| Formula | Space group | Method | Result |
|---|---|---|---|
| hexagonal radium barium hafnium oxide RaBaHf<sub>2</sub>O<sub>6</sub> | P6<sub>3</sub>/mmc | r²SCAN | cell volume (Z = 2) 317.6 Å³; volume per atom 15.88 Å³ |
| tetragonal V<sub>2</sub>OBr<sub>2</sub> | I4/mmm | r²SCAN+U+rVV10 | cell volume 199.9 Å³; number of atoms in the cell 10 |